Calculated properties

* GaPdCaBa (space group R3m): r²SCAN+rVV10 conventional cell volume (hexagonal axes, 12 atoms) 394.6 Å³
* In3As2Sb (space group I-4m2): PW91 unit cell volume 377.4 Å³, number of atoms in the cell 12